Computed values

SevenNet-l3i5 (machine-learned potential) gives W<sub>2</sub>Si in I4/mcm, #140 a lowest ω<sub>opt</sub>(Γ) (< 0 if imaginary) of 99.28 cm-1.

PET-OMAD-S (machine-learned potential) predicts that Nb2W3C2N3 in P3m1 has a lowest ω<sub>opt</sub>(Γ) (< 0 if imaginary) of 81.52 cm-1.

DFT-PBEsol gives ZrCdAg<sub>2</sub>Se<sub>2</sub>Te<sub>2</sub> in Fmm2, #42 a lowest ω<sub>opt</sub>(Γ) (< 0 if imaginary) of 20.34 cm-1.

EAM (force field) predicts that NiAu5 in Cmmm has a lowest ω<sub>opt</sub>(Γ) (< 0 if imaginary) of 69.45 cm-1.